First-principles data

GGA-PBE gives NbZr$_{2}$Al$_{3}$N$_{6}$ [#156] a unit cell volume (12 atoms) of 122.4 Å³. MACE-MPA-0 (machine-learned potential) gives InGaO$_{3}$ [#148] a volume of the conventional unit cell (hexagonal axes, 30 atoms) of 346.2 Å³ and a volume per atom of 11.54 Å³. GGA-PBE gives Cs$_{2}$ClBr [#166] a unit-cell volume (hexagonal axes) of 567.4 Å³ and a number of formula units Z of 3. mBEEF gives Mo$_{3}$Pd [#223] a unit cell volume (8 atoms) of 120.6 Å³. HSE06 gives NbRh$_{2}$ [#227] a unit-cell volume of 364.5 Å³ and a number of formula units Z of 8. r²SCAN gives SrPdCd$_{4}$ [#216] a conventional cell volume of 536.1 Å³ and a number of formula units Z of 4. r²SCAN gives fcc metallic lithium a volume of the unit cell (4 atoms) of 84.07 Å³ and a volume per atom of 21.02 Å³. GGA-PBEsol gives HfRh [P4/mmm] a unit cell volume (2 atoms) of 33.94 Å³. r²SCAN predicts that ordered PbS$_{0.5}$Te$_{0.5}$ [#8] has a unit cell volume (32 atoms) of 983.5 Å³ and a volume per atom of 30.73 Å³. r²SCAN+D3(BJ) predicts that InFBrI [#160] has a unit cell volume (hexagonal axes, Z = 3) of 297.7 Å³. PET-MAD-S 1.6 (machine-learned potential) gives Na$_{3}$Pb$_{2}$Cl$_{8}$ [#2] a unit cell volume of 374.6 Å³ and a number of atoms in the cell of 13. r²SCAN predicts that AgAuZn$_{3}$ [#63] has a cell volume V (20 atoms) of 325.6 Å³ and a volume per atom of 16.28 Å³.